AgInSn (space group F4̄3m) | PET-OMat-S (machine-learned potential) | unit cell volume (Z = 4) 323.8 Å³
Ta6FeIr (space group Pm-3) | PET-OMat-S (machine-learned potential) | unit cell volume (8 atoms) 135.2 Å³
Sc2InAlN4 (space group Pmm2) | MACE-MPA-0 (machine-learned potential) | volume of the conventional unit cell 88.84 Å³ | number of atoms in the cell 8 | volume per atom 11.11 Å³
Ru₅Ir₆Co (space group Immm) | DFT (r2SCAN) | unit cell volume (24 atoms) 328.6 Å³ | volume per atom 13.69 Å³